Computed values

Compound; Space group; Functional; Result
Pb(N3)Cl; P2_1/m, no. 11; r2SCAN; "rms vibrational amplitude of lead along a single axis at T = 298 K 0.155 Å; rms vibrational amplitude of nitrogen along a single axis at T = 298 K 0.137 Å; rms vibrational amplitude of chlorine along a single axis at T = 298 K 0.131 Å"
Y2Ti3N6; C2/m; r2SCAN; formation enthalpy -1.7 eV atom⁻¹